| formula | symmetry | functional | remark | result |
|---|---|---|---|---|
| Mn2Os7C | P-6m2, no. 187 | DFT (r2SCAN) | - | unit cell volume (Z = 1) 127.5 Å³ |
| CoPd2 | Immm, no. 71 | DFT (r2SCAN) | - | unit cell volume (Z = 2) 83.51 Å³ |
| Zr3HfO8 | R-3m, no. 166 | DFT-PBEsol | - | unit cell volume (hexagonal axes) 387.6 Å³; number of formula units Z 3; volume per atom 10.77 Å³ |
| TaNbTi2Al12 | Pmmm, no. 47 | DFT (r2SCAN) | - | unit cell volume 250.4 Å³; number of atoms in the cell 16; volume per atom 15.65 Å³ |
| TiTaMoAl5 | P4/mmm, no. 123 | PET-OMAD-S (machine-learned potential) | - | unit cell volume 125.0 Å³; number of formula units Z 1 |
| Ni2AuGa | P4/mmm, no. 123 | DFT (r2SCAN) | - | unit cell volume (Z = 1) 51.68 Å³ |
| Na3Ti14N18 | C2/m | DFT (r2SCAN) | - | unit cell volume (70 atoms) 693.7 Å³ |
| LaHf | Pm-3m, no. 221 | DFT (r2SCAN) | - | unit cell volume 55.93 Å³; number of formula units Z 1 |
| FeCo2CuN | P4/mmm, no. 123 | DFT (r2SCAN) | - | unit cell volume 52.35 Å³; number of atoms in the cell 5 |
| LaAu2Cu2 | I4/mmm, no. 139 | DFT-PBEsol | - | unit cell volume 191.9 Å³; number of formula units Z 2; volume per atom 19.19 Å³ |
| CaPbF4 | P4/nmm | PBE+D3(BJ) | - | unit cell volume 189.7 Å³; number of atoms in the cell 12; volume per atom 15.81 Å³ |
| CaCo2SiPb | I4mm, no. 107 | MACE-MPA-0 (machine-learned potential) | - | unit cell volume 182.1 Å³; number of formula units Z 2 |
| RuCoAs | P4/nmm, no. 129 | PET-OMat-S (machine-learned potential) | - | unit cell volume 79.53 Å³; number of atoms in the cell 6 |
| AgC2O2 | P2_1/c, no. 14 | r2SCAN+rVV10 | - | unit cell volume (Z = 4) 236.0 Å³ |
| La3Se4 | I-43d, no. 220 | revPBE | - | unit cell volume 770.0 Å³; number of formula units Z 4 |
| MgCeSn | I4/mmm, no. 139 | hybrid DFT (HSE06) | doubtful | unit cell volume 337.1 Å³; number of atoms in the cell 12 |
| In3GaAsP3 | Pmm2, no. 25 | PET-OMat-S (machine-learned potential) | - | unit cell volume 206.1 Å³; number of formula units Z 1 |
| W2RhCo | P4/mmm, no. 123 | r2SCAN+rVV10 | - | unit cell volume 54.57 Å³; number of formula units Z 1 |
| Ga2SbBi | I-42d | hybrid DFT (HSE06) | - | unit cell volume (16 atoms) 486.9 Å³; volume per atom 30.43 Å³ |
| Pd2RhSbTe2 | Pnma | DFT (r2SCAN) | - | unit cell volume (24 atoms) 504.0 Å³; volume per atom 21.00 Å³ |
| HfZrNiSi2 | I-4m2, no. 119 | SevenNet-l3i5 (machine-learned potential) | - | unit cell volume 168.6 Å³; number of formula units Z 2 |
| CsTlTa2Se6 | P1, no. 1 | r2SCAN+rVV10 | - | unit cell volume (Z = 1) 285.7 Å³; volume per atom 28.57 Å³ |
| Ni2GeAl | P4/mmm, no. 123 | DFT-PBE | - | unit cell volume 49.62 Å³; number of atoms in the cell 4 |
| Ta2V3Mo | R-3m, no. 166 | DFT (LDA) | - | unit cell volume (hexagonal axes, Z = 3) 266.8 Å³ |